Calculated properties

At the r²SCAN level, orthorhombic BRuW (Pnma) shows a principal EFG component Vzz at the B site of -0.46 ×10²¹ V/m², a B-site field-gradient asymmetry parameter of 0.66, an unsigned quadrupole coupling constant (QCC) of B of 0.453 MHz and a highest B NQR frequency of 0.242 MHz.

According to r²SCAN, tetragonal Ga2Sc2Y (P4/mbm) has a principal EFG component Vzz at the Y site of 14.9 ×10²¹ V/m², an Y-site field-gradient asymmetry parameter of 0.00, a principal EFG component Vzz at the Sc site of -2.51 ×10²¹ V/m², a Sc-site field-gradient asymmetry parameter of 0.05, an unsigned quadrupole coupling constant (QCC) of Sc of 13.3 MHz and a highest Sc NQR frequency of 2.86 MHz.

According to r²SCAN+rVV10, monoclinic C10H11NO2 (P21) has a principal EFG component Vzz at the N site of -7.92 ×10²¹ V/m², a N-site field-gradient asymmetry parameter of 0.07, an unsigned quadrupole coupling constant (QCC) of N of 3.91 MHz and a highest N NQR frequency of 3.00 MHz.

According to r²SCAN, tetragonal Cu3Ga5La2 (P-4m2) has a principal EFG component Vzz at the La site of -4.27 ×10²¹ V/m², a La-site field-gradient asymmetry parameter of 0.94, an unsigned quadrupole coupling constant (QCC) of La of 21.3 MHz and a highest La NQR frequency of 4.12 MHz.

According to r²SCAN+rVV10, monoclinic ordered Rb1.5Na0.5CeTe3 (C2/m) has a principal EFG component Vzz at the Na site of 0.188 ×10²¹ V/m², a Na-site field-gradient asymmetry parameter of 0.41, an unsigned quadrupole coupling constant (QCC) of Na of 0.472 MHz, a highest Na NQR frequency of 0.242 MHz, a principal EFG component Vzz at the Ce site of 2.06 ×10²¹ V/m² and a Ce-site field-gradient asymmetry parameter of 0.13.

At the r²SCAN level, tetragonal CoTi2V (P4/mmm) shows a principal EFG component Vzz at the Ti site of 0.85 ×10²¹ V/m², a Ti-site field-gradient asymmetry parameter of 0.81, an unsigned quadrupole coupling constant (QCC) of Ti of 5.10 MHz, a highest Ti NQR frequency of 1.02 MHz, a principal EFG component Vzz at the V site of 3.56 ×10²¹ V/m² and a V-site field-gradient asymmetry parameter of 0.00.

According to r²SCAN, monoclinic Ge2In5La4 (P2/m) has a principal EFG component Vzz at the Ge site of -10.0 ×10²¹ V/m², a Ge-site field-gradient asymmetry parameter of 0.30, an unsigned quadrupole coupling constant (QCC) of Ge of 47.4 MHz and a highest Ge NQR frequency of 7.85 MHz.

According to r²SCAN+rVV10, monoclinic S4Sn3Sr (Pm) has a principal EFG component Vzz at the Sr site of 2.41 ×10²¹ V/m², a Sr-site field-gradient asymmetry parameter of 0.13, an unsigned quadrupole coupling constant (QCC) of Sr of 17.8 MHz and a highest Sr NQR frequency of 2.96 MHz.

According to r²SCAN+rVV10, C10H8I2N2O2Pb (C2/c) has a principal EFG component Vzz at the N site of 4.38 ×10²¹ V/m², a N-site field-gradient asymmetry parameter of 0.38, an unsigned quadrupole coupling constant (QCC) of N of 2.16 MHz, a highest N NQR frequency of 1.83 MHz, a principal EFG component Vzz at the Pb site of 13.8 ×10²¹ V/m² and a Pb-site field-gradient asymmetry parameter of 0.15.

At the r²SCAN level, tetragonal Lu2PbPd2 (P4/mbm) shows a principal EFG component Vzz at the Lu site of 16.2 ×10²¹ V/m², a Lu-site field-gradient asymmetry parameter of 0.48, an unsigned quadrupole coupling constant (QCC) of Lu of 1371 MHz, a highest Lu NQR frequency of 287 MHz, a principal EFG component Vzz at the Pd site of 10.3 ×10²¹ V/m² and a Pd-site field-gradient asymmetry parameter of 0.54.

At the r²SCAN level, Ti4MnFe (P4/mmm) shows a principal EFG component Vzz at the Mn site of 0.50 ×10²¹ V/m², a Mn-site field-gradient asymmetry parameter of 0.00, an unsigned quadrupole coupling constant (QCC) of Mn of 3.96 MHz, a highest Mn NQR frequency of 1.19 MHz, a principal EFG component Vzz at the Fe site of -0.24 ×10²¹ V/m² and a Fe-site field-gradient asymmetry parameter of 0.00.

According to r²SCAN+rVV10, TlCuPu2Se4 (Cmcm) has a principal EFG component Vzz at the Tl site of 6.20 ×10²¹ V/m², a Tl-site field-gradient asymmetry parameter of 0.20, a principal EFG component Vzz at the Cu site of 1.89 ×10²¹ V/m², a Cu-site field-gradient asymmetry parameter of 0.88, an unsigned quadrupole coupling constant (QCC) of Cu of 10.0 MHz and a highest Cu NQR frequency of 5.63 MHz.

At the r²SCAN level, tetragonal AsCoOSm (P4/nmm) shows a principal EFG component Vzz at the Co site of -2.63 ×10²¹ V/m², a Co-site field-gradient asymmetry parameter of 0.00, an unsigned quadrupole coupling constant (QCC) of Co of 26.7 MHz, a highest Co NQR frequency of 5.72 MHz, a principal EFG component Vzz at the As site of -0.65 ×10²¹ V/m² and an As-site field-gradient asymmetry parameter of 0.00.

At the r²SCAN level, Rb2AgLuF6 (I4/m) shows a principal EFG component Vzz at the Lu site of 1.04 ×10²¹ V/m², a Lu-site field-gradient asymmetry parameter of 0.00, an unsigned quadrupole coupling constant (QCC) of Lu of 87.7 MHz and a highest Lu NQR frequency of 18.8 MHz.

At the r²SCAN level, monoclinic F6K2Zr (C2/c) shows a principal EFG component Vzz at the K site of -1.25 ×10²¹ V/m², a K-site field-gradient asymmetry parameter of 0.20, an unsigned quadrupole coupling constant (QCC) of K of 1.82 MHz, a highest K NQR frequency of 0.919 MHz, a principal EFG component Vzz at the Zr site of 10.6 ×10²¹ V/m² and a Zr-site field-gradient asymmetry parameter of 0.86.

According to r²SCAN+rVV10, orthorhombic Cl5Cs2HgRb (Cmc21) has a principal EFG component Vzz at the Rb site of 5.09 ×10²¹ V/m², a Rb-site field-gradient asymmetry parameter of 0.36, an unsigned quadrupole coupling constant (QCC) of Rb of 16.4 MHz and a highest Rb NQR frequency of 8.39 MHz.

At the r²SCAN level, Mg2Ni3Al9 (C2/c) shows a principal EFG component Vzz at the Mg site of -0.21 ×10²¹ V/m², a Mg-site field-gradient asymmetry parameter of 0.91, an unsigned quadrupole coupling constant (QCC) of Mg of 1.01 MHz and a highest Mg NQR frequency of 0.272 MHz.

At the r²SCAN level, orthorhombic Ag2CeS3 (Cmmm) shows a principal EFG component Vzz at the Ag site of -3.38 ×10²¹ V/m² and an Ag-site field-gradient asymmetry parameter of 0.35.

According to r²SCAN+rVV10, triclinic C6H22N4OS3Sn (P-1) has a principal EFG component Vzz at the Sn site of -13.7 ×10²¹ V/m², a Sn-site field-gradient asymmetry parameter of 0.88, a principal EFG component Vzz at the O site of -14.2 ×10²¹ V/m², an O-site field-gradient asymmetry parameter of 0.83, an unsigned quadrupole coupling constant (QCC) of O of 8.81 MHz and a highest O NQR frequency of 2.40 MHz.

At the r²SCAN+U+rVV10 level, monoclinic Mn5O12Ti (C2/m) shows a principal EFG component Vzz at the Ti site of 5.31 ×10²¹ V/m², a Ti-site field-gradient asymmetry parameter of 0.00, an unsigned quadrupole coupling constant (QCC) of Ti of 31.7 MHz and a highest Ti NQR frequency of 6.80 MHz.

At the r²SCAN level, tetragonal HfIr2SrTa (I-4m2) shows a principal EFG component Vzz at the Sr site of 4.42 ×10²¹ V/m², a Sr-site field-gradient asymmetry parameter of 0.00, an unsigned quadrupole coupling constant (QCC) of Sr of 32.6 MHz, a highest Sr NQR frequency of 5.43 MHz and a Hf-site field-gradient asymmetry parameter of 0.00.

At the r²SCAN level, monoclinic Ga2LaRh (P21/m) shows a principal EFG component Vzz at the Ga site of 6.14 ×10²¹ V/m², a Ga-site field-gradient asymmetry parameter of 0.10, an unsigned quadrupole coupling constant (QCC) of Ga of 25.4 MHz and a highest Ga NQR frequency of 12.7 MHz.

At the r²SCAN+rVV10 level, tetragonal BiLa2MgNi (P4/mmm) shows a principal EFG component Vzz at the La site of -10.7 ×10²¹ V/m², a La-site field-gradient asymmetry parameter of 0.78, an unsigned quadrupole coupling constant (QCC) of La of 53.1 MHz, a highest La NQR frequency of 10.6 MHz, a principal EFG component Vzz at the Mg site of -5.42 ×10²¹ V/m² and a Mg-site field-gradient asymmetry parameter of 0.00.

According to r²SCAN, trigonal LaPd2ScSn2 (P-3m1) has a principal EFG component Vzz at the La site of -3.54 ×10²¹ V/m², a La-site field-gradient asymmetry parameter of 0.00, an unsigned quadrupole coupling constant (QCC) of La of 17.6 MHz, a highest La NQR frequency of 3.78 MHz, a principal EFG component Vzz at the Sc site of 1.82 ×10²¹ V/m² and a Sc-site field-gradient asymmetry parameter of 0.00.